| Crystal | Space group | Method | Result |
|---|---|---|---|
| Sr2YPd4Sn3 | P-4m2, tetragonal | DFT (r2SCAN) | electrons per atom (filled shells, Y 4d) 2.0; band centre from the Fermi level (filled shells, Y 4d) -2.31 eV; electrons per atom (filled shells, Pd 4d) 9.4; band centre from the Fermi level (filled shells, Pd 4d) -3.25 eV; electrons per atom (filled shells, Sn 5s) 1.5; band centre from the Fermi level (filled shells, Sn 5s) -7.61 eV |
| Y2IrInC | P4/mmm, tetragonal | DFT (r2SCAN) | electrons per atom (filled shells, In 5p) 2.3; band centre from the Fermi level (filled shells, In 5p) -2.38 eV; electrons per atom (filled shells, C 2p) 3.3; band centre from the Fermi level (filled shells, C 2p) -4.31 eV |
| Y3MgRuIr2Zn2 | Amm2, orthorhombic | DFT (r2SCAN) | electrons per atom (filled shells, Zn 3d) 9.9; band centre from the Fermi level (filled shells, Zn 3d) -7.15 eV |
| PaFe3B | Pm-3m, cubic | DFT (r2SCAN) | electrons per atom (filled shells, B 2p) 2.6; band centre from the Fermi level (filled shells, B 2p) -4.44 eV |
| LiTl3In2I6 | C2/m | r²SCAN+rVV10 | electrons per atom (filled shells, I 5p) 5.3; band centre from the valence band top (filled shells, I 5p) -2.23 eV |
| TbPtGa | Pnma, orthorhombic | DFT (r2SCAN) | electrons per atom (filled shells, Ga 4p) 2.3; band centre from the Fermi level (filled shells, Ga 4p) -2.92 eV |
| Mg2InWO6 | P1, triclinic | r²SCAN+U | electrons per atom (filled shells, In 5s) 0.5; band centre from the valence band top (filled shells, In 5s) -6.95 eV; electrons per atom (filled shells, In 5p) 0.7; band centre from the valence band top (filled shells, In 5p) -5.44 eV; electrons per atom (filled shells, W 5d) 3.2; band centre from the valence band top (filled shells, W 5d) -5.16 eV |
| CsV2P5O16 | Pc, monoclinic | r²SCAN+U | electrons per atom (filled shells, O 2p) 4.9; band centre from the valence band top (filled shells, O 2p) -4.70 eV |